Al₆P₅As in No. 146 by GFN1-xTB (tight binding) => unit-cell volume (hexagonal axes, 36 atoms) 771.9 Å³
RaTiO3 in P4mm by DFT (r2SCAN) => unit-cell volume 69.50 Å³, number of atoms in the cell 5, volume per atom 13.90 Å³
MgGa₂O₄ in No. 160 by DFT (r2SCAN) => unit-cell volume (hexagonal axes) 430.0 Å³, number of formula units Z 6
C₁₄H₁₈Br₂At₂N₂ in No. 2 by DFT (PBEsol) (remark: doubtful: the cell isn't fully relaxed) => unit-cell volume 503.9 Å³, number of formula units Z 1
Sc₃Al in No. 194 by DFT (r2SCAN) => unit-cell volume 174.5 Å³, number of atoms in the cell 8, volume per atom 21.81 Å³
MgO in Fm-3m by SevenNet-l3i5 (machine-learned potential) => unit-cell volume (Z = 4) 77.02 Å³, volume per atom 9.628 Å³
matlockite-type SrClF in P4/nmm by optB88-vdW => unit-cell volume 118.6 Å³, number of formula units Z 2
NaEu₃O₂F₃ in No. 160 by DFT (PBE) => unit-cell volume (hexagonal axes) 444.1 Å³, number of formula units Z 3
BaCl2 in P-62m by SevenNet-l3i5 (machine-learned potential) => unit-cell volume 273.5 Å³, number of formula units Z 3
UNpCo₂ in No. 198 by DFT (r2SCAN) => unit-cell volume (16 atoms) 245.1 Å³
LaScNb₂O₈ in No. 82 by DFT (PBEsol) => unit-cell volume (Z = 2) 293.7 Å³
Sr3SeCl4 in R-3m by DFT (PBE) => unit-cell volume (hexagonal axes) 714.0 Å³, number of atoms in the cell 24
ordered K₀.₅Li₀.₅NbO₃ in No. 146 by TM => unit-cell volume (hexagonal axes, 30 atoms) 372.0 Å³
Sc₂CBr in No. 166 by DFT (r2SCAN) => unit-cell volume (hexagonal axes, Z = 3) 205.6 Å³, volume per atom 17.13 Å³
B2 LuAu in Pm-3m by PET-MAD-S 1.6 (machine-learned potential) => unit-cell volume 42.63 Å³, number of atoms in the cell 2
CrRu₃Co₂ in No. 38 by DFT (r2SCAN) => unit-cell volume (Z = 2) 145.0 Å³, volume per atom 12.09 Å³
LiCa₂Ga in No. 38 by DFT (r2SCAN) => unit-cell volume (8 atoms) 222.8 Å³
Rb₂SrSn₂S₄ in No. 12 by hybrid DFT (HSE06) => unit-cell volume (18 atoms) 557.7 Å³, volume per atom 30.98 Å³
SrCaSn₂Br₈ in No. 10 by r²SCAN+rVV10 => unit-cell volume 414.4 Å³, number of formula units Z 1
MgAl2Se2S2 in R-3m by r²SCAN+rVV10 => unit-cell volume (hexagonal axes, Z = 3) 469.6 Å³, volume per atom 22.36 Å³
Nb₂CrSi₆ in No. 21 by MACE-MPA-0 (machine-learned potential) => unit-cell volume 249.3 Å³, number of formula units Z 2
La4PdCuZn2 in P-6m2 by vdW-DF2 => unit-cell volume (Z = 1) 237.5 Å³
Sn2Si4GeC in Pm by PET-OMat-S (machine-learned potential) => unit-cell volume (8 atoms) 170.6 Å³, volume per atom 21.32 Å³
CoF₂ in No. 136 by MACE-MPA-0 (machine-learned potential) => unit-cell volume (Z = 2) 74.66 Å³